First-principles data

According to GGA-PBEsol, Pb4SSe2Te [Cmmm] has a ΔE relative to the P2/m configuration of -16.27 meV atom⁻¹.